{"compound": "BaCaPd2 intermetallic", "space_group": "R-3m", "method": "r2SCAN", "Fermi-level density of states [per eV per atom]": 0.23}
{"compound": "Y5Al2Bi intermetallic", "space_group": "I4/mcm", "method": "r2SCAN", "Fermi-level density of states [per eV per atom]": 0.72}
{"compound": "nickel copper antimonide Ni5Cu2Sb", "space_group": "I4/mmm", "method": "r2SCAN", "Fermi-level density of states [per eV per atom]": 0.63}
{"compound": "samarium silver arsenide SmAgAs2", "space_group": "Pnma", "method": "r2SCAN", "Fermi-level density of states [per eV per atom]": 0.11}
{"compound": "CoRuRh2Ir4", "space_group": "P2/m", "method": "r2SCAN", "Fermi-level density of states [per eV per atom]": 1.02}
{"compound": "La2IrPdAu", "space_group": "P4/nmm", "method": "r2SCAN", "Fermi-level density of states [per eV per atom]": 0.34}
{"compound": "IrPt4Zn5 intermetallic", "space_group": "P4/mmm", "method": "r2SCAN", "Fermi-level density of states [per eV per atom]": 0.28}
{"compound": "Ta4Nb4Pt intermetallic", "space_group": "I4/mmm", "method": "r2SCAN", "Fermi-level density of states [per eV per atom]": 0.72}